DFT results

Formula; Space group; Case; Functional; Result
ZrRhIn2; I4/mmm, tetragonal; -; r²SCAN; "C11 165 GPa; C12 81.0 GPa; C13 89.1 GPa; C33 161 GPa; C44 57.9 GPa; C66 62.2 GPa"
AgMgInTe3; Cm, monoclinic; temperature: 300, mass of: Ag, mass: 63.5; Boltzmann equation in r²SCAN+rVV10, with Ag's mass set to 63.5; "r2SCAN Boltzmann-transport lattice thermal conductivity κ_lat at 300 K, averaged over x, y and z, with the mass of one element artificially changed 2.18 W/(m·K); lattice thermal conductivity along the most conductive direction at 300 K (BTE, r2SCAN, atomic mass of one element changed) 2.51 W/(m·K); lattice thermal conductivity along the least conductive direction at 300 K (BTE, r2SCAN, one element's atomic mass modified) 1.91 W/(m·K); ratio of maximum to minimum directional lattice thermal conductivity at 300 K from the Boltzmann transport equation with r2SCAN and an altered atomic mass for one element 1.31; isotopically pure average lattice thermal conductivity at 300 K (r2SCAN, BTE, one element's mass changed) 2.20 W/(m·K); average frequency-normalised phonon broadening at 300 K from Boltzmann transport in r2SCAN with a modified mass for one element 2.72 %"